HgYRbTe<sub>3</sub> (Cmcm) by r²SCAN+rVV10 -> mean Bader basin volume (Rb) 29.0 Å³, mean Bader basin volume (Y) 16.5 Å³, mean Bader basin volume (Hg) 26.5 Å³, mean Bader basin volume (Te) 45.7 Å³
SrAu2In3 (C2/m) by DFT (r2SCAN) -> mean Bader basin volume (Sr) 19.9 Å³, mean Bader basin volume (Au) 28.6 Å³, mean Bader basin volume (In) 24.5 Å³
AuRb<sub>5</sub>F<sub>8</sub> (I-4) by DFT (r2SCAN) -> mean Bader basin volume (Rb) 25.5 Å³, mean Bader basin volume (Au) 18.2 Å³, mean Bader basin volume (F) 16.5 Å³
KSn2VCl8 (P-1) by r²SCAN+U+rVV10 -> mean Bader basin volume (K) 22.2 Å³, mean Bader basin volume (Sn) 24.1 Å³, mean Bader basin volume (V) 9.4 Å³, mean Bader basin volume (Cl) 29.9 Å³
Pt<sub>3</sub>ZrCa<sub>2</sub>Ge<sub>4</sub> (P-4m2) by DFT (r2SCAN) -> mean Bader basin volume (Ca) 13.8 Å³, mean Bader basin volume (Zr) 15.1 Å³, mean Bader basin volume (Pt) 25.9 Å³, mean Bader basin volume (Ge) 19.1 Å³
VSr<sub>2</sub>S<sub>4</sub> (Pnn2) by r²SCAN+rVV10 -> mean Bader basin volume (Sr) 19.4 Å³, mean Bader basin volume (V) 10.1 Å³, mean Bader basin volume (S) 32.2 Å³
La<sub>4</sub>N<sub>2</sub>S (C2/m) by DFT (r2SCAN) -> mean Bader basin volume (La) 27.2 Å³, mean Bader basin volume (N) 15.7 Å³, mean Bader basin volume (S) 28.4 Å³
RhNiGe<sub>2</sub> (Pmn2<sub>1</sub>) by DFT (r2SCAN) -> mean Bader basin volume (Ni) 12.1 Å³, mean Bader basin volume (Rh) 16.5 Å³, mean Bader basin volume (Ge) 14.3 Å³
Ir<sub>2</sub>Mg<sub>3</sub>P<sub>2</sub> (Cmcm) by DFT (r2SCAN) -> mean Bader basin volume (Mg) 5.9 Å³, mean Bader basin volume (Ir) 27.9 Å³, mean Bader basin volume (P) 20.3 Å³
PbTl<sub>3</sub>Cs<sub>2</sub> (C2/c) by DFT (r2SCAN) -> mean Bader basin volume (Cs) 44.8 Å³, mean Bader basin volume (Tl) 43.3 Å³, mean Bader basin volume (Pb) 44.8 Å³
Y3Mg3RhCuAu (P-6) by DFT (r2SCAN) -> mean Bader basin volume (Y) 17.2 Å³, mean Bader basin volume (Mg) 8.5 Å³, mean Bader basin volume (Rh) 38.3 Å³, mean Bader basin volume (Cu) 39.1 Å³, mean Bader basin volume (Au) 39.1 Å³
MnAu4Al2 (I4/mmm) by DFT (r2SCAN) -> mean Bader basin volume (Mn) 10.7 Å³, mean Bader basin volume (Au) 24.4 Å³, mean Bader basin volume (Al) 6.7 Å³
SnAl<sub>5</sub>Ac<sub>3</sub>O<sub>14</sub> (P321) by DFT (r2SCAN) -> mean Bader basin volume (Al) 3.5 Å³, mean Bader basin volume (Ac) 21.7 Å³, mean Bader basin volume (Sn) 9.6 Å³, mean Bader basin volume (O) 15.3 Å³
RhLaSe<sub>3</sub> (Pnma) by DFT (r2SCAN) -> mean Bader basin volume (La) 20.9 Å³, mean Bader basin volume (Rh) 15.8 Å³, mean Bader basin volume (Se) 25.0 Å³
V<sub>2</sub>Te<sub>3</sub> (P-1) by DFT (r2SCAN) -> mean Bader basin volume (V) 12.1 Å³, mean Bader basin volume (Te) 34.0 Å³
AuNiY<sub>2</sub>C (P4/mmm) by DFT (r2SCAN) -> mean Bader basin volume (Y) 15.0 Å³, mean Bader basin volume (Ni) 16.3 Å³, mean Bader basin volume (Au) 31.0 Å³, mean Bader basin volume (C) 13.7 Å³
Pt<sub>3</sub>ZrSi<sub>2</sub> (C2/m) by DFT (r2SCAN) -> mean Bader basin volume (Zr) 14.1 Å³, mean Bader basin volume (Pt) 20.6 Å³, mean Bader basin volume (Si) 10.2 Å³
Rb3Pb2PaO6 (P-3m1) by DFT (r2SCAN) -> mean Bader basin volume (Rb) 25.6 Å³, mean Bader basin volume (Pb) 31.9 Å³, mean Bader basin volume (Pa) 15.6 Å³, mean Bader basin volume (O) 16.2 Å³
Mg$_{8}$Ir$_{2}$Bi (#8) by DFT (r2SCAN) -> mean Bader basin volume (Mg) 7.3 Å³, mean Bader basin volume (Ir) 54.6 Å³, mean Bader basin volume (Bi) 50.3 Å³
Nb<sub>5</sub>Si<sub>2</sub>Sb (I4/mcm) by DFT (r2SCAN) -> mean Bader basin volume (Nb) 15.9 Å³, mean Bader basin volume (Si) 16.7 Å³, mean Bader basin volume (Sb) 23.9 Å³
ReCsO<sub>2</sub>F<sub>4</sub> (P-42<sub>1</sub>m) by r²SCAN+rVV10 -> mean Bader basin volume (Cs) 37.3 Å³, mean Bader basin volume (Re) 8.7 Å³, mean Bader basin volume (O) 18.6 Å³, mean Bader basin volume (F) 16.1 Å³
Cu<sub>2</sub>Pt<sub>2</sub>La<sub>3</sub>Si<sub>4</sub> (Immm) by DFT (r2SCAN) -> mean Bader basin volume (La) 21.8 Å³, mean Bader basin volume (Pt) 21.6 Å³, mean Bader basin volume (Cu) 18.3 Å³, mean Bader basin volume (Si) 18.5 Å³
Cu<sub>7</sub>Mn (Fm-3m) by DFT (r2SCAN) -> mean Bader basin volume (Mn) 11.0 Å³, mean Bader basin volume (Cu) 12.0 Å³
VLi<sub>6</sub>Cl<sub>8</sub> Suzuki phase by r²SCAN+U -> mean Bader basin volume (Li) 3.6 Å³, mean Bader basin volume (V) 11.1 Å³, mean Bader basin volume (Cl) 29.6 Å³
CdHg<sub>2</sub>MgTe<sub>4</sub> (I-42m) by r²SCAN+rVV10 -> mean Bader basin volume (Mg) 7.7 Å³, mean Bader basin volume (Hg) 29.8 Å³, mean Bader basin volume (Cd) 24.6 Å³, mean Bader basin volume (Te) 45.8 Å³
CuLiNaH<sub>3</sub> (P2<sub>1</sub>/m) by DFT (r2SCAN) -> mean Bader basin volume (Na) 9.9 Å³, mean Bader basin volume (Li) 3.6 Å³, mean Bader basin volume (Cu) 16.1 Å³, mean Bader basin volume (H) 12.6 Å³
ZnMg<sub>4</sub>Sc<sub>5</sub> (P4/mmm) by DFT (r2SCAN) -> mean Bader basin volume (Sc) 17.1 Å³, mean Bader basin volume (Mg) 26.6 Å³, mean Bader basin volume (Zn) 30.9 Å³
Ir<sub>3</sub>Tm<sub>5</sub> (P6<sub>3</sub>/mcm) by DFT (r2SCAN) -> mean Bader basin volume (Tm) 16.5 Å³, mean Bader basin volume (Ir) 31.1 Å³
CaMg2Pd2Ge2 (R-3m) by DFT (r2SCAN) -> mean Bader basin volume (Ca) 14.7 Å³, mean Bader basin volume (Mg) 6.4 Å³, mean Bader basin volume (Pd) 26.3 Å³, mean Bader basin volume (Ge) 27.8 Å³
Dy<sub>3</sub>S<sub>4</sub> (I-43d) by DFT (r2SCAN) -> mean Bader basin volume (Dy) 15.4 Å³, mean Bader basin volume (S) 24.0 Å³
Ti<sub>4</sub>AgSe<sub>8</sub> (F-43m) by DFT (r2SCAN) -> mean Bader basin volume (Ag) 21.8 Å³, mean Bader basin volume (Ti) 10.0 Å³, mean Bader basin volume (Se) 29.8 Å³
Eu2NiH6 (I4/mmm) by DFT (r2SCAN) -> mean Bader basin volume (Eu) 17.7 Å³, mean Bader basin volume (Ni) 12.2 Å³, mean Bader basin volume (H) 7.0 Å³